DFT results

AlCNi3 (Pm-3m, cubic) / DFT (LDA) / unit cell volume (5 atoms): 50.54 Å³
Ta2WIr (P4/mmm, tetragonal) / DFT-r2SCAN / unit cell volume (Z = 1): 65.85 Å³ / volume per atom: 16.46 Å³
YSc2GaN4 (P2/m, monoclinic) / PET-MAD-S 1.6+D3(BJ) (machine-learned potential) / cell volume V: 93.54 Å³ / number of formula units Z: 1
CaVO2 (Fd-3m, cubic) / DFT-r2SCAN / cell volume V (Z = 16): 734.1 Å³